Calculated properties

Task: estimate the r²SCAN+U, harmonic, at constant volume result for Li4MoO5 [#2].
Answer: harmonic heat capacity at 298 K by r2SCAN+U 185 J/(mol K)

Q: What does r²SCAN+U, harmonic, at constant volume give for Li4O5W [#8]?
A: The harmonic heat capacity at 298 K by r2SCAN+U is 183 J/(mol K).